Formula	Space group	Case	Functional	Remark	Result
ordered Cd0.75Zn0.25Se0.75Te0.25	Pmm2, no. 25	-	CAM-B3LYP	-	calculated maximum gap around the Fermi energy 3.693 eV; calculated energy gap between occupied and unoccupied states 3.693 eV
CaY2ZrO6	R3, no. 146	-	DFT-r2SCAN	-	basal-plane hole effective mass 6.3 m_e; mh* along c 8.1 m_e
KTl2AgF8	Pmmm, no. 47	-	DFT-r2SCAN	-	electric field gradient Vzz at K -2.96 ×10²¹ V/m²; potassium electric field gradient (EFG) asymmetry parameter 0.08; magnitude of the K quadrupole coupling constant 4.32 MHz; highest K NQR frequency 2.16 MHz; electric field gradient Vzz at Tl 3.85 ×10²¹ V/m²; thallium electric field gradient (EFG) asymmetry parameter 0.12
Tl2AgRhF6	Fm-3m, no. 225	-	DFT-r2SCAN	-	electric field gradient Vzz at Tl 0.00 ×10²¹ V/m²; electric field gradient Vzz at Ag 0.00 ×10²¹ V/m²; electric field gradient Vzz at Rh 0.00 ×10²¹ V/m²; electric field gradient Vzz at F 15.1 ×10²¹ V/m²; fluorine electric field gradient (EFG) asymmetry parameter 0.00
In2HfO5	Pnma, no. 62	-	DFT-r2SCAN	-	distance between the nearest hafnium and oxygen atoms 1.94 Å; distance between the nearest indium and oxygen atoms 2.14 Å
ordered SiTe1.5S0.5	Cm, no. 8	-	r2SCAN + SOC	The undoped crystal's own electrons and holes change the coefficient by 10 μV/K or more up to 10¹⁹ per cm³ at 900 K, and the second set's often at heavier doping and lower temperature too. Those values hang on the gap, and on giving electrons and holes the same relaxation time. r2SCAN usually makes a gap too narrow. HSE06 gives these bands a gap of 1.38 eV	intrinsic thermopower at 600 K -400 μV K⁻¹; intrinsic thermopower at 900 K -305 μV K⁻¹
RhCu3Al6	P3m1, no. 156	Ga_Al (site 1 of 6), 1 in 18	DFT-r2SCAN	-	substitution energy E_sub 0.26 eV
Ce2Rh2Tl	P4/mbm, no. 127	-	DFT-r2SCAN	-	electric field gradient Vzz at Rh 9.80 ×10²¹ V/m²; rhodium electric field gradient (EFG) asymmetry parameter 0.88; electric field gradient Vzz at Tl 18.9 ×10²¹ V/m²; thallium electric field gradient (EFG) asymmetry parameter 0.00